1. GaHg2AgSe4 (space group I-42m, No. 121): r²SCAN+rVV10 total spin moment per formula unit 0.00 μB
2. Hf2NbCr3N6 (space group P3m1, No. 156): r2SCAN (remark: another spin order may be lower) total magnetic moment 7.89 μB per formula unit